Calculated properties

Cu3 P1 S2 Se2 (No. 31); r2SCAN meta-GGA; strongest infrared line 414 cm-1; strongest infrared line's intensity 474 km/mol; total infrared intensity 1182 km/mol; highest polar longitudinal frequency 434 cm-1
cadmium beryllium selenide CdBeSe$_{2}$ (No. 122); r2SCAN meta-GGA; strongest infrared line 470 cm-1; strongest infrared line's intensity 639 km/mol; total infrared intensity 1455 km/mol; highest polar longitudinal frequency 503 cm-1
zinc scandium aluminum sulfide ZnScAlS$_{4}$ (No. 74); r2SCAN meta-GGA; strongest infrared line 298 cm-1; strongest infrared line's intensity 1066 km/mol; total infrared intensity 4280 km/mol; highest polar longitudinal frequency 437 cm-1
montebrasite (LiAl(PO$_{4}$)(OH)); r2SCAN meta-GGA; strongest infrared line 1076 cm-1; strongest infrared line's intensity 821 km/mol; total infrared intensity 6531 km/mol; highest polar longitudinal frequency 3574 cm-1
Ca2 O1 Sb2 Sr2 (No. 139); r²SCAN+rVV10 and r²SCAN; strongest infrared line 300 cm-1; strongest infrared line's intensity 1643 km/mol; total infrared intensity 3338 km/mol; highest polar longitudinal frequency 350 cm-1
S1 Sc2 Se2 (No. 12); r2SCAN meta-GGA; strongest infrared line 168 cm-1; strongest infrared line's intensity 749 km/mol; total infrared intensity 3475 km/mol; highest polar longitudinal frequency 357 cm-1
sodium manganese oxide Na$_{4}$Mn$_{2}$O$_{5}$ (No. 70); r²SCAN+U and HSE06; strongest infrared line 453 cm-1; strongest infrared line's intensity 2261 km/mol; total infrared intensity 5253 km/mol; highest polar longitudinal frequency 678 cm-1
magnesium zinc vanadium oxide Mg$_{6}$ZnVO$_{8}$ (No. 123); r²SCAN+U and HSE06; strongest infrared line 367 cm-1; strongest infrared line's intensity 3210 km/mol; total infrared intensity 9623 km/mol; highest polar longitudinal frequency 696 cm-1
B6 C1 Li1 (No. 38); r2SCAN meta-GGA; strongest infrared line 291 cm-1; strongest infrared line's intensity 223 km/mol; total infrared intensity 872 km/mol; highest polar longitudinal frequency 1501 cm-1
Ga2 Mg2 S3 Te2 (No. 164); r²SCAN+rVV10 and r²SCAN; strongest infrared line 234 cm-1; strongest infrared line's intensity 1418 km/mol; total infrared intensity 3284 km/mol; highest polar longitudinal frequency 445 cm-1
yttrium niobium rhodium antimonide YNbRh$_{2}$Sb$_{2}$ (No. 31); r2SCAN meta-GGA; strongest infrared line 210 cm-1; strongest infrared line's intensity 350 km/mol; total infrared intensity 1880 km/mol; highest polar longitudinal frequency 264 cm-1
magnesium gallium vanadium oxide Mg$_{2}$GaVO$_{6}$ (No. 146); r2SCAN meta-GGA; strongest infrared line 483 cm-1; strongest infrared line's intensity 2016 km/mol; total infrared intensity 9816 km/mol; highest polar longitudinal frequency 825 cm-1